First-principles data

1. Zn$_{2}$GeSiN$_{4}$ in P2$_{1}$, no. 4, P replacing Si (P$_{\mathrm{Si}}$): DD-RSH-CAM ε(0/+) − E$_{v}$ 4.76 eV, E$_{c}$ − ε(0/+) 0.04 eV